DFT results

Calculations on La2NiCu [P21/m] with SevenNet-0 (machine-learned potential) (remark: doubtful: it relaxed to a cell whose proportions differ from the given one's by over 8%) yield a volume of 24 Å³ per atom.

Calculations on BSiPN4 [R3] (+1.5% (10-10) biaxial strain) with r2SCAN+D4 yield an energy relative to the unstrained cell of 7.829 meV/atom and a mean in-plane stress, positive in tension of 7.069 GPa.

With rev-vdW-DF2, we obtain for ScInTe3 [Cmc21] (-3% uniaxial strain along [100]) a calculated band gap of 0.1 eV.

With r2SCAN, we obtain for Ca2Rh3As4 [Fmmm] a net moment of 0.1 μB per atom.

Calculations on niobium trisulphide [P21/m] with r2SCAN+rVV10 yield a unscreened plasma energy of free electrons of 4.88 eV, a least unscreened plasma energy over polarisations of 1.62 eV, a lowest plasmon of 8.74 eV, a sunlight absorbed by an opaque piece of 57 % and a width of hyperbolic range of 1.38 eV.

With r2SCAN, we obtain for ordered Cd0.25Zn0.75O [Pmn21] (remark: signs depend on the cell's orientation) an electrons' part of the Pockels coefficient (r33) of -7.46 pm/V, an electrons' part of the Pockels coefficient (r23) of 3.41 pm/V, an electrons' part of the Pockels coefficient (r13) of 3.39 pm/V, an electrons' part of the Pockels coefficient (r42) of 3.40 pm/V and an electrons' part of the Pockels coefficient (r51) of 3.39 pm/V.

Calculations on BaGe2Br6 [C2/m] (constrained to the PbGe2Br6 lattice) with GW (G0W0 from HSE06) yield a calculated smallest direct gap of 4.038 eV.

Calculations on CuNiO2 [C2/m] (ε_biax = +1% in the (001) plane, all other strains zero) with PBEsol yield a lowest optical phonon at the zone centre (negative if imaginary) of 128.9 cm⁻¹.

Calculations on Ca2La2MgTi3O12 [P21/c] with r2SCAN yield a mean electron mass of 1.00 electron masses.

Calculations on Fe on In's site in In2AlN3 [Cmc21] with r2SCAN with HSE06 band edges yield a unpaired electrons (charge +3) of 2, a unpaired electrons (charge +2) of 3, a unpaired electrons (charge +1) of 4 and a unpaired electrons (charge 0) of 5.

With r2SCAN, we obtain for Mo2MnGaN [P4/mmm] a bulk modulus of 208 GPa.

Calculations on RhPb2 [Fm-3m] with HSE06 yield a lowest optical phonon at the zone centre (negative if imaginary) of 101.5 cm⁻¹.